{"compound": "BaOSe2Si", "space_group": "#19", "method": "PBEsol", "volume of the unit cell [Å³]": 487.5, "number of formula units Z": 4}
{"compound": "AgBiF4", "space_group": "#123", "method": "r2SCAN", "volume of the unit cell (6 atoms) [Å³]": 91.08}
{"compound": "ILaO4W", "space_group": "#7", "method": "r2SCAN+U", "volume of the unit cell [Å³]": 499.2, "number of formula units Z": 4}
{"compound": "BaPtSrZn", "space_group": "#160", "method": "HSE12+SOC", "volume of the unit cell (hexagonal axes) [Å³]": 430.5, "number of formula units Z": 3}
{"compound": "Mg2GeO4", "space_group": "P-3m1", "method": "LDA", "volume of the unit cell [Å³]": 150.7, "number of formula units Z": 2}
{"compound": "CuZr", "space_group": "Cm", "method": "PBEsol", "volume of the unit cell (Z = 8) [Å³]": 270.3}
{"compound": "majindeite (Mg2Mo3O8)", "method": "HSE06", "volume of the unit cell [Å³]": 282.4, "number of formula units Z": 2}
{"compound": "AgTe2Se", "space_group": "I4/mmm", "method": "r2SCAN", "volume of the unit cell (Z = 2) [Å³]": 207.1}
{"compound": "AlCu", "space_group": "#166", "method": "AM05", "volume of the unit cell (hexagonal axes, 6 atoms) [Å³]": 79.56}
{"compound": "K4Li2AsP", "space_group": "Amm2", "method": "r2SCAN", "volume of the unit cell [Å³]": 469.8, "number of atoms in the cell": 16}
{"compound": "BiISr", "space_group": "#139", "method": "r2SCAN+rVV10", "volume of the unit cell (12 atoms) [Å³]": 420.5}
{"compound": "Mn2Pt9Sc", "space_group": "#123", "method": "r2SCAN", "volume of the unit cell (Z = 1) [Å³]": 182.6, "volume per atom [Å³]": 15.22}